Computed values

Q: What does DFT-PBEsol give for Cd2 Hg1 O3 (R-3m)?
A: The energy of formation is -0.8 eV/atom.

Task: estimate the DFT-r2SCAN result for NiAlSi (R-3m).
Answer: resistivity times mean free path along worst axis 12.3 ×10⁻¹⁶ Ω m²

Q: What does MACE-MPA-0 (machine-learned potential) give for Ta2CrFeRu2 (C2/m) (+4.5% uniaxial strain along [100])?
A: The volume is 15 Å³/atom.

Q: What does GW (G0W0@r2SCAN) give for Co4 Cu1 Ga1 S8 (F-43m)?
A: The calculated least direct gap is 1.23 eV, the quasiparticle weight at valence top is 0.68, the quasiparticle weight at conduction bottom is 0.70, the calculated band gap with spin-orbit coupling is 1.14 eV and the calculated least direct gap with spin-orbit coupling is 1.21 eV.